Computed values

We ran r²SCAN on YRuPdGe2 [I-4m2] and found that its average Bader charge of Y is 1.76 e, its average Bader charge of Ru is -0.56 e, its average Bader charge of Pd is -0.66 e and its average Bader charge of Ge is -0.27 e.
When Y10CoAl3 [P63/mmc] is calculated with r²SCAN, the average Bader charge of Co is -2.92 e and the average Bader charge of Al is -1.96 e.
We ran r²SCAN on BaNiGe [P213] and found that its average Bader charge of Ba is 1.18 e, its average Bader charge of Ni is -0.54 e and its average Bader charge of Ge is -0.64 e.
When orthorhombic ScZr2 [Cmcm] is calculated with r²SCAN, the average Bader charge of Sc is 1.13 e and the average Bader charge of Zr is -0.56 e.
When triclinic C18H12FNO3 [P-1] is calculated with r²SCAN+rVV10, the average Bader charge of C is 0.24 e, the average Bader charge of H is 0.08 e, the average Bader charge of O is -1.15 e, the average Bader charge of N is -1.19 e and the average Bader charge of F is -0.70 e.
We ran r²SCAN+rVV10 on triclinic C8H12CuN6O4 [P-1] and found that its average Bader charge of Cu is 1.14 e, its average Bader charge of C is 0.55 e, its average Bader charge of O is -0.62 e, its average Bader charge of N is -0.71 e and its average Bader charge of H is 0.10 e.
We ran r²SCAN on trigonal CaPd3Cu8 [P3m1] and found that its average Bader charge of Ca is 1.33 e, its average Bader charge of Pd is -0.33 e and its average Bader charge of Cu is -0.04 e.
We ran r²SCAN+rVV10 on monoclinic Na2HgSnTe4 [C2] and found that its average Bader charge of Na is 0.84 e, its average Bader charge of Hg is 0.18 e, its average Bader charge of Sn is 0.85 e and its average Bader charge of Te is -0.68 e.
When tetragonal Cs2CeS2Br2 [I4/mmm] is calculated with r²SCAN+rVV10, the average Bader charge of Cs is 0.83 e, the average Bader charge of Ce is 1.97 e, the average Bader charge of S is -1.08 e and the average Bader charge of Br is -0.74 e.
We ran r²SCAN on monoclinic Mg2MnN2 [C2/m] and found that its average Bader charge of Mg is 1.69 e, its average Bader charge of Mn is 0.76 e and its average Bader charge of N is -2.07 e.
We ran r²SCAN on orthorhombic bismuth oxide fluoride [Pnma] and found that its average Bader charge of Bi is 2.04 e, its average Bader charge of O is -1.23 e and its average Bader charge of F is -0.81 e.
When NaLi3Si6 [Pnma] is calculated with r²SCAN, the average Bader charge of Na is 0.82 e, the average Bader charge of Li is 0.86 e and the average Bader charge of Si is -0.57 e.